| compound | space group | theory | remark | result |
|---|---|---|---|---|
| AuKP<sub>2</sub> | Cm | r2SCAN | - | unit cell volume (8 atoms) 209.9 Å³ |
| HgCd<sub>7</sub>SeTe<sub>7</sub> | Pmm2 | r2SCAN | - | unit cell volume 553.0 Å³; number of atoms in the cell 16 |
| SnAg<sub>4</sub>SrO<sub>4</sub> | C2 | MACE-MPA-0 (machine-learned potential) | - | unit cell volume (20 atoms) 370.9 Å³ |
| AuPd<sub>2</sub>Ba | R-3m | MACE-MPA-0 (machine-learned potential) | - | unit cell volume (hexagonal axes, Z = 3) 309.2 Å³ |
| MoSTe | Cm | PBE+D3(BJ) | - | unit cell volume 251.7 Å³; number of formula units Z 4 |
| tetragonal CHN | - | rVV10 | doubtful: two programs disagree under rVV10 | unit cell volume (Z = 2) 74.42 Å³ |
| GaRbTe<sub>2</sub> | I4/mcm | HSE06 | - | unit cell volume 562.8 Å³; number of atoms in the cell 16; volume per atom 35.17 Å³ |
| Ca<sub>4</sub>SiI<sub>4</sub> | P-43m | PET-OMAD-S (machine-learned potential) | - | unit cell volume (Z = 1) 373.4 Å³; volume per atom 41.49 Å³ |
| NaCl-type InTe | - | PBE | - | unit cell volume (Z = 4) 248.4 Å³; volume per atom 31.05 Å³ |
| BaAg<sub>2</sub>KO<sub>4</sub> | P4/mmm | r2SCAN | - | unit cell volume 128.3 Å³; number of atoms in the cell 8 |
| CuNbO3 | R-3c | SevenNet-l3i5 (machine-learned potential) | - | unit cell volume (hexagonal axes) 343.5 Å³; number of formula units Z 6 |
| Mg<sub>3</sub>STe<sub>2</sub> | Imm2 | PBEsol | - | unit cell volume 351.3 Å³; number of formula units Z 2 |
| Cu<sub>2</sub>Pd<sub>7</sub> | C2/m | r2SCAN | - | unit cell volume 256.0 Å³; number of formula units Z 2 |
| Ga<sub>2</sub>TeSe | P6<sub>3</sub>mc | HSE06+D3 | - | unit cell volume 223.4 Å³; number of formula units Z 2 |
| TlHgInCl6 | P312 | PET-MAD-S 1.6 (machine-learned potential) | - | unit cell volume 282.3 Å³; number of atoms in the cell 9 |
| Ta<sub>7</sub>Sc<sub>4</sub>CuO<sub>24</sub> | P2 | HSE06 | - | unit cell volume (36 atoms) 419.4 Å³ |
| MoHf<sub>2</sub>N<sub>3</sub> | I4/mmm | MACE-MPA-0 (machine-learned potential) | - | unit cell volume (12 atoms) 136.0 Å³ |
| Al<sub>4</sub>P<sub>2</sub>AsSb | Cm | PET-OMat-S (machine-learned potential) | - | unit cell volume 377.6 Å³; number of atoms in the cell 16 |
| Cs4BaCl6 | R-3c | r2SCAN+rVV10 | - | unit cell volume (hexagonal axes, Z = 6) 2544 Å³ |
| CoNb<sub>2</sub>B<sub>2</sub> | P4/mbm | r2SCAN | - | unit cell volume (Z = 2) 113.3 Å³ |
| 6H-CdI<sub>2</sub> | P3m1 | rVV10 | - | unit cell volume (9 atoms) 328.8 Å³ |
| AlFeLa<sub>2</sub>O<sub>6</sub> | P4/mmm | MACE-MPA-0 (machine-learned potential) | - | unit cell volume 116.7 Å³; number of formula units Z 1 |
| hexagonal AgNbSe2 | P63mc, #186 | r2SCAN | - | unit cell volume (Z = 2) 166.0 Å³; volume per atom 20.75 Å³ |
| ScBiO<sub>4</sub> | P2/c | HSEsol | - | unit cell volume 146.4 Å³; number of formula units Z 2 |
| La<sub>4</sub>O<sub>4</sub>SeS<sub>2</sub> | Amm2 | r2SCAN | - | unit cell volume (Z = 2) 452.1 Å³ |
| ZrSi<sub>2</sub>N<sub>4</sub> | Pm | GFN1-xTB (tight binding) | - | unit cell volume (Z = 2) 176.9 Å³ |
| SnHf<sub>3</sub>Se<sub>7</sub>Te | P3m1 | r2SCAN+rVV10 | - | unit cell volume (Z = 1) 315.7 Å³ |
| Bi<sub>2</sub>AcLi<sub>2</sub>Rb | C2/m | r2SCAN+D3(BJ) | - | unit cell volume 394.4 Å³; number of formula units Z 2 |
| IrCr<sub>2</sub> | Fd-3m | MACE-MPA-0 (machine-learned potential) | - | unit cell volume (24 atoms) 301.8 Å³; volume per atom 12.58 Å³ |
| cubic Laves phase Co<sub>2</sub>Nb | - | r2SCAN | - | unit cell volume 311.3 Å³; number of atoms in the cell 24 |
| Ga<sub>3</sub>NbTa<sub>4</sub> | I4/mmm | SG4 | - | unit cell volume 264.1 Å³; number of formula units Z 2 |
| In<sub>2</sub>AgLiSeS<sub>3</sub> | P1 | MACE-MPA-0+D3(BJ) (machine-learned potential) | - | unit cell volume (8 atoms) 192.3 Å³ |